DFT results

* MnPtO4 (#12): rev-vdW-DF2 volume 11.3 Å³/atom
* Pt4Ni3Ga (#139): MACE-MPA-0 (machine-learned potential) volume 13.7 Å³/atom